DFT results

Q: What does r2SCAN give for VHfO4 (No. 14)?
A: The volume of the unit cell is 255.2 Å³ and the number of atoms in the cell is 24.

Task: estimate the PBEsol result for PtSbTe (No. 31).
Answer: volume of the unit cell 147.1 Å³ and number of formula units Z 2

Task: estimate the HSE06 result for LiAgIn2Se2S2 (C2).
Answer: volume of the unit cell 407.6 Å³ and number of formula units Z 2

Task: estimate the SevenNet-0 (machine-learned potential) result for SnInCu2Pd2 (No. 107).
Answer: volume of the unit cell 204.9 Å³ and number of formula units Z 2

Task: estimate the r2SCAN result for ordered MgGe0.5Si0.5N2 (No. 31).
Answer: volume of the unit cell 177.8 Å³, number of atoms in the cell 16 and volume per atom 11.11 Å³

Task: estimate the vdW-DF-cx result for PdGeSi (No. 107).
Answer: volume of the unit cell 94.96 Å³ and number of formula units Z 2

Q: What does MACE-MPA-0 (machine-learned potential) give for PtCoSi2 (No. 26)?
A: The volume of the unit cell (8 atoms) is 107.6 Å³ and the volume per atom is 13.44 Å³.

Task: estimate the r2SCAN+D4 result for Sb4Se2S (No. 166).
Answer: volume of the unit cell (hexagonal axes) 589.5 Å³, number of formula units Z 3 and volume per atom 28.07 Å³

Task: estimate the r2SCAN result for SnSr2O3F2 (No. 129).
Answer: volume of the unit cell 243.4 Å³ and number of atoms in the cell 16

Task: estimate the PBEsol result for PbSO3 (No. 11).
Answer: volume of the unit cell (10 atoms) 144.8 Å³ and volume per atom 14.48 Å³

Task: estimate the r2SCAN+rVV10 result for TaZrSe4 (No. 10).
Answer: volume of the unit cell 141.9 Å³ and number of formula units Z 1

Task: estimate the HSE06 result for AgTaO3 (R-3c).
Answer: volume of the unit cell (hexagonal axes) 364.5 Å³ and number of formula units Z 6

Q: What does PET-MAD-S 1.6 (machine-learned potential) give for GaNb (No. 11)?
A: The volume of the unit cell (4 atoms) is 66.12 Å³.

Task: estimate the AM05 result for K4HI3 (No. 221).
Answer: volume of the unit cell (Z = 1) 339.2 Å³

Q: What does HISS give for Cu4IrNb (No. 216)?
A: The volume of the unit cell is 302.4 Å³ and the number of formula units Z is 4.

Q: What does PBEsol give for AgK5Se3 (No. 189)?
A: The volume of the unit cell is 321.1 Å³ and the number of atoms in the cell is 9.